LaSn<sub>2</sub> (Cmmm), 119Sn Mössbauer spectrum | DFT-r2SCAN | average Mössbauer isomer shift (IS) referenced to CaSnO<sub>3</sub> or SnO<sub>2</sub>: 2.27 mm/s
AgIn<sub>6</sub>Sn<sub>3</sub> (P2<sub>1</sub>/m), 119Sn Mössbauer spectrum | DFT-r2SCAN | average Mössbauer isomer shift (IS) referenced to CaSnO<sub>3</sub> or SnO<sub>2</sub>: 2.52 mm/s
Ti<sub>3</sub>Nb<sub>3</sub>Sn<sub>2</sub> (Pmm2), 119Sn Mössbauer spectrum | DFT-r2SCAN | average Mössbauer isomer shift (IS) referenced to CaSnO<sub>3</sub> or SnO<sub>2</sub>: 1.44 mm/s
K<sub>3</sub>Sn<sub>5</sub>Cl<sub>3</sub>F<sub>10</sub> (Cmcm), 119Sn Mössbauer spectrum | r²SCAN+rVV10 | average Mössbauer isomer shift (IS) referenced to CaSnO<sub>3</sub> or SnO<sub>2</sub>: 3.52 mm/s
MgRu<sub>4</sub>Sn<sub>6</sub> (I-42m), 119Sn Mössbauer spectrum | DFT-r2SCAN | average Mössbauer isomer shift (IS) referenced to CaSnO<sub>3</sub> or SnO<sub>2</sub>: 1.93 mm/s
Sn<sub>5</sub>Te<sub>4</sub>Se (I4/mmm), 119Sn Mössbauer spectrum | r²SCAN+rVV10 | average Mössbauer isomer shift (IS) referenced to CaSnO<sub>3</sub> or SnO<sub>2</sub>: 3.53 mm/s
KNaSn<sub>2</sub>I<sub>6</sub> (R3), 119Sn Mössbauer spectrum | r²SCAN+rVV10 | average Mössbauer isomer shift (IS) referenced to CaSnO<sub>3</sub> or SnO<sub>2</sub>: 3.95 mm/s
Mg<sub>5</sub>ZnSn<sub>4</sub> (P4/mmm), 119Sn Mössbauer spectrum | DFT-r2SCAN | average Mössbauer isomer shift (IS) referenced to CaSnO<sub>3</sub> or SnO<sub>2</sub>: 2.56 mm/s
La<sub>4</sub>TiSn<sub>8</sub> (Pmm2), 119Sn Mössbauer spectrum | DFT-r2SCAN | average Mössbauer isomer shift (IS) referenced to CaSnO<sub>3</sub> or SnO<sub>2</sub>: 2.17 mm/s
SrNiSn<sub>3</sub> (Cmmm), 119Sn Mössbauer spectrum | DFT-r2SCAN | average Mössbauer isomer shift (IS) referenced to CaSnO<sub>3</sub> or SnO<sub>2</sub>: 1.99 mm/s
Zr<sub>2</sub>CoCuSn<sub>2</sub> (P3m1), 119Sn Mössbauer spectrum | DFT-r2SCAN | average Mössbauer isomer shift (IS) referenced to CaSnO<sub>3</sub> or SnO<sub>2</sub>: 1.52 mm/s
shandite Rh<sub>3</sub>Sn<sub>2</sub>S<sub>2</sub>, 119Sn Mössbauer spectrum | DFT-r2SCAN | average Mössbauer isomer shift (IS) referenced to CaSnO<sub>3</sub> or SnO<sub>2</sub>: 2.17 mm/s
Sr<sub>2</sub>Au<sub>4</sub>AlSn<sub>3</sub> (P-4m2), 119Sn Mössbauer spectrum | DFT-r2SCAN | average Mössbauer isomer shift (IS) referenced to CaSnO<sub>3</sub> or SnO<sub>2</sub>: 1.83 mm/s